When Th(HPO3)2 [P-3m1] is calculated with r2SCAN+rVV10, the cell volume (11 atoms) is 154.1 Å³.
When Ta4BS5 [C2/m] is calculated with r2SCAN meta-GGA, the cell volume is 351.2 Å³ and the number of atoms in the cell is 20.
When Mg3BeTe4 (magnesium beryllium telluride) [P-43m] is calculated with r2SCAN meta-GGA, the cell volume (8 atoms) is 245.7 Å³.
We ran r2SCAN meta-GGA on Sr2ZnInSn2 [P63/mmc] and found that its cell volume is 372.2 Å³, its number of atoms in the cell is 12 and its volume per atom is 31.02 Å³.
When karrooite (magnesium dititanate) [Cmcm] is calculated with HSE06 hybrid DFT, the cell volume (32 atoms) is 360.6 Å³.
We ran HISS+SOC on BaRu2GeP [I4mm] and found that its cell volume is 201.5 Å³ and its number of atoms in the cell is 10.
We ran DFT (PBEsol) on Hg2CdTe3 [I4/mmm] and found that its cell volume is 325.0 Å³ and its number of atoms in the cell is 12.
When intermetallic MgNiCuZn [F-43m] is calculated with r2SCAN meta-GGA, the cell volume (16 atoms) is 207.5 Å³ and the volume per atom is 12.97 Å³.
We ran PBEsol, at 300 K with vibrations, on the crystal relaxed again in that on eskolaite (chromium sesquioxide) and found that its cell volume (hexagonal axes, 30 atoms) is 281.4 Å³.
When Al(SeO4)F [C2/c] is calculated with r2SCAN meta-GGA, the cell volume (28 atoms) is 336.0 Å³ and the volume per atom is 12.00 Å³.
We ran r2SCAN meta-GGA on CsCu2F7 (cesium copper fluoride) [I4/mmm] and found that its cell volume (80 atoms) is 1134 Å³.
We ran r2SCAN+rVV10 on Sn3CdO4 [Amm2] and found that its cell volume is 268.1 Å³ and its number of atoms in the cell is 16.
We ran r2SCAN meta-GGA on Cd5STe3Se [Pm] and found that its cell volume is 637.3 Å³, its number of formula units Z is 2 and its volume per atom is 31.86 Å³.
When Sr3VPO8 [R3m] is calculated with DFT (PBEsol), the cell volume (hexagonal axes, Z = 3) is 516.3 Å³ and the volume per atom is 13.24 Å³.
When intermetallic Zr3Co [Pnma] is calculated with DFT (PBEsol), the cell volume (16 atoms) is 309.3 Å³.
We ran r2SCAN+rVV10 on Ag2CoGe2Te5 [P-3] and found that its cell volume is 1001 Å³ and its number of atoms in the cell is 40.
We ran rVV10 on SbS2 [P21] and found that its cell volume (Z = 8) is 592.5 Å³ and its volume per atom is 24.69 Å³.
When NaHgGe (sodium mercury germanide) [P21/c] is calculated with r2SCAN meta-GGA, the cell volume is 281.9 Å³, the number of formula units Z is 4 and the volume per atom is 23.49 Å³.
We ran MACE-MPA-0 (machine-learned potential) on InAl3N4 (indium aluminum nitride) [P3m1] and found that its cell volume is 94.98 Å³ and its number of formula units Z is 1.
We ran PBE+D3 on MgCu2-type CaAl2 and found that its cell volume (24 atoms) is 493.2 Å³ and its volume per atom is 20.55 Å³.
We ran r2SCAN meta-GGA on LiSr2PtO6 [P21/c] and found that its cell volume (Z = 2) is 244.2 Å³.
When K4Ca(CN2)3 [R-3m] is calculated with r2SCAN meta-GGA, the cell volume (hexagonal axes) is 691.7 Å³ and the number of formula units Z is 3.
When intermetallic Li2MgPb [Fm-3m] is calculated with r2SCAN meta-GGA, the cell volume (Z = 4) is 307.9 Å³.
We ran r2SCAN meta-GGA on La2CdN (lanthanum cadmium nitride) [Cmcm] and found that its cell volume is 385.6 Å³ and its number of atoms in the cell is 16.
We ran r2SCAN meta-GGA on Ba4MgZr3O11 (barium magnesium zirconium oxide) [Amm2] and found that its cell volume (Z = 2) is 596.6 Å³ and its volume per atom is 15.70 Å³.
When Al2ZrO5 [Cmcm] is calculated with DFT (PBEsol), the cell volume (32 atoms) is 356.0 Å³.
We ran DFT (PBEsol) on intermetallic Na3Ag2 [P4/mmm] and found that its cell volume is 241.5 Å³ and its number of formula units Z is 2.
We ran MACE-MPA-0+D3(BJ) (machine-learned potential) on Si4SOSe6 [Cm] and found that its cell volume is 642.7 Å³, its number of atoms in the cell is 24 and its volume per atom is 26.78 Å³.
We ran r2SCAN meta-GGA on SrNiSi [P21/c] and found that its cell volume (12 atoms) is 256.2 Å³.
When Cd2SSe [P-4m2] is calculated with PET-MAD-S 1.6 (machine-learned potential), the cell volume is 108.2 Å³, the number of formula units Z is 1 and the volume per atom is 27.04 Å³.
We ran r2SCAN meta-GGA on AuMg2GaO4 (gold magnesium gallium oxide) [I-42m] and found that its cell volume is 203.8 Å³, its number of atoms in the cell is 16 and its volume per atom is 12.74 Å³.
We ran BEEF-vdW on TiAs2O6F2 [P-3] and found that its cell volume is 165.0 Å³ and its number of formula units Z is 1.